DFT results

crystal	space group	system	functional	remark	result	experiment
Tl₃Mo₁₀O₃₀	C2/m, #12	-	HSE06 hybrid DFT	-	theoretical E_g 0.00 eV	-
Ni₅Ir₂Zn(2 0 1)	P4/mmm, #123	-	r2SCAN meta-GGA	-	specific surface energy 1.94 J m-2	-
VMnCo4Si2	R-3m	-	r2SCAN meta-GGA	-	Mn quadrupolar coupling constant C_Q (absolute value) 5.22 MHz; highest zero-field quadrupole resonance frequency of the Mn nuclei 1.57 MHz; electric field gradient V_zz at Si 0.13 ×10²¹ V/m²; EFG asymmetry (Si) 0.00	-
Na₂C₂O₄N₈·3H₂O	C2, #5	-	r2SCAN meta-GGA	-	C44 4.3 GPa; C55 8.9 GPa; C66 16.4 GPa; C15 -8.9 GPa; C25 -3.7 GPa; C35 0.1 GPa	-
La₂RhGa₁₀	I4/mmm, #139	-	r2SCAN meta-GGA	metallic, and in good metals electrons carry most of the heat	v_l 4.21 km/s; speed of sound (transverse waves) 2.15 km/s; average acoustic velocity 2.41 km/s; Debye temperature T_D 267 K; minimum lattice thermal conductivity κ_min 0.66 W/mK	-
HfPd₂Si₂	I4/mmm, #139	-	r2SCAN meta-GGA	-	DOS at the Fermi level (SOC included) 0.42 per eV per atom	-
HgNpCl₅	P1̄, #2	-	r²SCAN+rVV10	-	effective hole mass in the layer plane 35 m0; m_dh* 8.8 m0; effective valence band density of states (300 K) 6.6e+20 cm^-3; VB1–VB2 splitting in the spin channel of the VBM 0.08 eV; absolute energy difference between the majority- and minority-spin VBMs 0.46 eV	-
Zr₅Sb₃S	P3̄1m, #162	neutral Zr vacancy (V_{Zr}) (17-fold site), 54-atom supercell, referenced to the pure elements	r2SCAN meta-GGA	-	formation energy E_f 1.36 eV	-
LaRh₂(110)/ZrGeTe₄(010)	-	-	r²SCAN+rVV10	-	shortest nearest-neighbour distance across the interface 2.50 angstrom; interface dipole (ID) -0.502 eV	-
Hf₃Al₂	P4₂/mnm, #136	-	r2SCAN meta-GGA	-	one-dimensional rms displacement of Hf atoms at 0 K 0.032 angstrom; one-dimensional rms displacement of Al atoms at 0 K 0.049 angstrom	-
CrPt₃	P6₃/mmc, #194	-	LDA (VWN)	-	mean density of states in a window of roughly ±0.4 eV centred on E_F 1.346 states/eV per atom; spin polarization near the Fermi level 50.95 %; highest spin magnetic moment among all atomic sites 2.423 μ_B	CrPt3 (Pm-3m): ordered moment = 2.22 μB (for Cr, 300 K, ordered alloy)
ZnSnAsP	I212121	Al on Sn's site, in the growth that favours it most	r²SCAN with HSE06 band edges	-	charge-state 0 formation energy (E_F at the VB maximum) 0.72 eV; charge-state -1 formation energy (E_F at the VB maximum) 0.74 eV	-
SrZnAsO	P3̄m1, #164	-	r2SCAN meta-GGA	-	constant-volume specific heat capacity at 298 K 0.372 J/g·K	-
InAs0.875Sb0.125/In0.1875Al0.375Ga0.4375Sb on AlSb(001)	-	-	HSE06+SOC	-	CBM of In₀.₁₈₇₅Al₀.₃₇₅Ga₀.₄₃₇₅Sb relative to InAs₀.₈₇₅Sb₀.₁₂₅ 1.127 eV; VBM of InAs₀.₈₇₅Sb₀.₁₂₅ relative to In₀.₁₈₇₅Al₀.₃₇₅Ga₀.₄₃₇₅Sb -0.295 eV; theoretical band gap of InAs₀.₈₇₅Sb₀.₁₂₅ 0.102 eV; theoretical band gap of In₀.₁₈₇₅Al₀.₃₇₅Ga₀.₄₃₇₅Sb 0.934 eV	-
Ca₂MgZnN	P4/mmm, #123	-	r2SCAN meta-GGA	-	real dielectric function ε_1(633 nm) 0.89; imaginary part of the dielectric function at 633 nm 2.6	-
MgZnSe₂	R3m, #160	-	r²SCAN+rVV10	-	energy above the convex hull 32 meV atom⁻¹; energy of cohesion 3.34 eV per atom; mass density 4.25 g cm⁻³	-